DFT results

crystal; method; freeze-out temperature [K]
Be-doped GaP (2×10¹³ cm⁻³) under +0.55% strain; effective-mass theory with HSE06 parameters and dopant level, in ionisation statistics; 54.5